DFT results

Crystal & Space group & Case & Method & Remark & Result \\
\hline
Cs2HgF4 & I4/mmm & electrons & HSE06 + spin-orbit coupling & - & Seebeck coefficient at 900 K and a carrier concentration of 1e+18 cm⁻³ -571 uV/K; Seebeck coefficient at 900 K and a carrier concentration of 1e+19 cm⁻³ -374 uV/K; Seebeck coefficient at 900 K and a carrier concentration of 1e+20 cm⁻³ -188 uV/K; Seebeck coefficient at 900 K and a carrier concentration of 1e+21 cm⁻³ -60 uV/K \\
C14H12CdN8S2 & P-1 & holes & r²SCAN + spin-orbit coupling & The holes are so heavy that they may hop rather than move in bands, which the calculation assumes & Seebeck coefficient at 900 K and a carrier concentration of 1e+18 cm⁻³ 877 uV/K; Seebeck coefficient at 900 K and a carrier concentration of 1e+19 cm⁻³ 678 uV/K; Seebeck coefficient at 900 K and a carrier concentration of 1e+20 cm⁻³ 482 uV/K; Seebeck coefficient at 900 K and a carrier concentration of 1e+21 cm⁻³ 298 uV/K \\
Bi$_{4}$PbTe$_{7}$ & P$\bar{3}$m1, #164 & conduction electrons & r²SCAN + spin-orbit coupling & The undoped crystal's own electrons and holes change the coefficient by 10 μV/K or more up to 10¹⁹ per cm³ at 300 K, up to 10¹⁹ at 600 K and up to 10²⁰ at 900 K, and the second set's often at heavier doping and lower temperature too. Those values, of which some even have their sign reversed, hang on the gap, and on giving electrons and holes the same relaxation time. r2SCAN usually makes a gap too narrow. HSE06 gives these bands a gap of 0.07 eV & Seebeck coefficient at 900 K and a carrier concentration of 1e+20 cm⁻³ -103 uV/K \\
GeSeTh & I4/mmm, #139 & conduction electrons & r²SCAN + spin-orbit coupling & The undoped crystal's own electrons and holes change the coefficient by 10 μV/K or more up to 10²¹ per cm³ at 300 K, up to 10²¹ at 600 K and up to 10²¹ at 900 K, and the second set's often at heavier doping and lower temperature too. Those values, of which some even have their sign reversed, hang on the overlap, and on giving electrons and holes the same relaxation time. r2SCAN can close a real gap & Seebeck coefficient at 900 K and a carrier concentration of 1e+21 cm⁻³ -28 uV/K \\
AuCuSe$_{3}$Te & P2$_{1}$/m, #11 & conduction electrons & r²SCAN + spin-orbit coupling & The undoped crystal's own electrons and holes change the coefficient by 10 μV/K or more up to 10¹⁹ per cm³ at 300 K, up to 10²⁰ at 600 K and up to 10²⁰ at 900 K, and the second set's often at heavier doping and lower temperature too. Those values hang on the gap, and on giving electrons and holes the same relaxation time. r2SCAN usually makes a gap too narrow. HSE06 gives these bands a gap of 0.37 eV & Seebeck coefficient at 900 K and a carrier concentration of 1e+18 cm⁻³ -25 uV/K; Seebeck coefficient at 900 K and a carrier concentration of 1e+19 cm⁻³ -38 uV/K; Seebeck coefficient at 900 K and a carrier concentration of 1e+20 cm⁻³ -116 uV/K \\
In$_{3}$LaTe$_{6}$Y$_{2}$ & C2/m, #12 & hole transport & r²SCAN + spin-orbit coupling & The undoped crystal's own electrons and holes change the coefficient by 10 μV/K or more up to 10¹⁸ per cm³ at 300 K, up to 10¹⁹ at 600 K and up to 10¹⁹ at 900 K, and the second set's often at heavier doping and lower temperature too. Those values hang on the gap, and on giving electrons and holes the same relaxation time. r2SCAN usually makes a gap too narrow. HSE06 gives these bands a gap of 0.28 eV & Seebeck coefficient at 900 K and a carrier concentration of 1e+18 cm⁻³ 55 uV/K; Seebeck coefficient at 900 K and a carrier concentration of 1e+19 cm⁻³ 84 uV/K; Seebeck coefficient at 900 K and a carrier concentration of 1e+20 cm⁻³ 86 uV/K \\
Ag$_{3}$O$_{8}$P$_{2}$Rh & C2/m, #12 & hole transport & r²SCAN + spin-orbit coupling & - & Seebeck coefficient at 900 K and a carrier concentration of 1e+18 cm⁻³ 794 uV/K; Seebeck coefficient at 900 K and a carrier concentration of 1e+19 cm⁻³ 598 uV/K; Seebeck coefficient at 900 K and a carrier concentration of 1e+20 cm⁻³ 400 uV/K; Seebeck coefficient at 900 K and a carrier concentration of 1e+21 cm⁻³ 205 uV/K \\
O$_{7}$Si$_{2}$SrTi & Cmcm, #63 & hole transport & HSE06 + spin-orbit coupling & - & Seebeck coefficient at 900 K and a carrier concentration of 1e+18 cm⁻³ 750 uV/K; Seebeck coefficient at 900 K and a carrier concentration of 1e+19 cm⁻³ 552 uV/K; Seebeck coefficient at 900 K and a carrier concentration of 1e+20 cm⁻³ 353 uV/K; Seebeck coefficient at 900 K and a carrier concentration of 1e+21 cm⁻³ 157 uV/K \\
K2CuVSe4 & Fddd & electrons & r²SCAN + spin-orbit coupling & The undoped crystal's own electrons and holes change the coefficient by 10 μV/K or more up to 10¹⁹ per cm³ at 900 K, and the second set's often at heavier doping and lower temperature too. Those values hang on the gap, and on giving electrons and holes the same relaxation time. r2SCAN usually makes a gap too narrow & Seebeck coefficient at 900 K and a carrier concentration of 1e+18 cm⁻³ -254 uV/K; Seebeck coefficient at 900 K and a carrier concentration of 1e+19 cm⁻³ -566 uV/K; Seebeck coefficient at 900 K and a carrier concentration of 1e+20 cm⁻³ -380 uV/K; Seebeck coefficient at 900 K and a carrier concentration of 1e+21 cm⁻³ -186 uV/K \\
cubic antiperovskite Ca$_{3}$GeO & - & hole transport & r²SCAN + spin-orbit coupling & The undoped crystal's own electrons and holes change the coefficient by 10 μV/K or more up to 10¹⁹ per cm³ at 600 K and up to 10¹⁹ at 900 K, and the second set's often at heavier doping and lower temperature too. Those values hang on the gap, and on giving electrons and holes the same relaxation time. r2SCAN usually makes a gap too narrow. HSE06 gives these bands a gap of 0.44 eV & Seebeck coefficient at 900 K and a carrier concentration of 1e+18 cm⁻³ 51 uV/K; Seebeck coefficient at 900 K and a carrier concentration of 1e+19 cm⁻³ 159 uV/K; Seebeck coefficient at 900 K and a carrier concentration of 1e+20 cm⁻³ 154 uV/K \\
C16H24AgKN4O12 & I4/m & holes & r²SCAN + spin-orbit coupling & The holes are so heavy that they may hop rather than move in bands, which the calculation assumes & Seebeck coefficient at 900 K and a carrier concentration of 1e+18 cm⁻³ 780 uV/K; Seebeck coefficient at 900 K and a carrier concentration of 1e+19 cm⁻³ 582 uV/K; Seebeck coefficient at 900 K and a carrier concentration of 1e+20 cm⁻³ 383 uV/K; Seebeck coefficient at 900 K and a carrier concentration of 1e+21 cm⁻³ 190 uV/K \\
PbSb$_{2}$Te$_{4}$ & R$\bar{3}$m, #166 & hole transport & HSE06 + spin-orbit coupling & - & Seebeck coefficient at 900 K and a carrier concentration of 1e+18 cm⁻³ 19 uV/K; Seebeck coefficient at 900 K and a carrier concentration of 1e+19 cm⁻³ 163 uV/K; Seebeck coefficient at 900 K and a carrier concentration of 1e+20 cm⁻³ 220 uV/K; Seebeck coefficient at 900 K and a carrier concentration of 1e+21 cm⁻³ 97 uV/K \\